Hf₂Ga₃ (Fdd2, #43) by DFT-PBE → volume of the conventional unit cell 712.8 Å³, number of atoms in the cell 40, volume per atom 17.82 Å³
HfZrNb6N8 (Fmmm) by DFT-PBEsol → conventional cell volume 687.8 Å³, number of formula units Z 4, volume per atom 10.75 Å³
In₂GeSiO₇ (Cm, #8) by SevenNet-0 (machine-learned potential) → unit-cell volume 284.5 Å³, number of formula units Z 2
CdI2-type magnesium bromide (P3̄m1, #164) by PBE+D3(BJ) → unit cell volume (Z = 1) 79.11 Å³